Computed values

Calculations on WTiB (Cmcm) with DFT-r2SCAN yield a density of 10.96 g/cm³, an energy above competing phases of 6 meV/atom, a cohesive energy of 6.88 eV/atom and a states at Fermi level of 0.45 per eV per atom.

Calculations on Rh2Te3O9 (P63/m) with DFT-r2SCAN yield a density of 5.63 g/cm³, an energy above competing phases of 82 meV/atom and a cohesive energy of 4.01 eV/atom.